Computed values

rock-salt chromium(III) nitride by r2SCAN -> energy offset ΔE to the next same-spin valence band 0.00 eV